Compound & Symmetry & System & Theory & Result \\
\hline
BiGa$_{7}$Nb$_{8}$O$_{32}$ & Cm, monoclinic & - & r2SCANh & calculated energy gap including spin-orbit interaction 3.62 eV; theoretical density 5.28 g/cc; energy above the lowest-energy combination of other phases 41 meV/atom \\
LaAu$_{2}$In$_{2}$ & I4/mmm, tetragonal & - & DFT (r2SCAN) & calculated energy gap including spin-orbit interaction 0.00 eV \\
La$_{4}$SnSiTe$_{2}$ & P2/m, monoclinic & - & hybrid DFT (HSE06) & calculated energy gap including spin-orbit interaction 0.00 eV \\
Au$_{3}$Zn$_{4}$Ga & P4/mmm, tetragonal & - & DFT (r2SCAN) & calculated energy gap including spin-orbit interaction 0.00 eV \\
Ba6AsS2I3 & C2/m & - & hybrid DFT (HSE06) & calculated energy gap including spin-orbit interaction 0.00 eV \\
HfZr2Pd4P4 & Pm & - & DFT (r2SCAN) & calculated energy gap including spin-orbit interaction 0.00 eV \\
Ag$_{2}$Au$_{9}$Zn & P4/mmm, tetragonal & - & DFT (r2SCAN) & calculated energy gap including spin-orbit interaction 0.00 eV \\
LuVxP1−xO4 (x = 0.25) & I4_1/amd & random solid solution & hybrid DFT (HSE06) & calculated energy gap including spin-orbit interaction 5.01 eV \\